{"compound": "Pd(111)/YVO4(100) (zircon type) stack", "method": "r²SCAN+rVV10 with HSE06 band edges", "E_c − E_F at the interface [eV]": 0.89}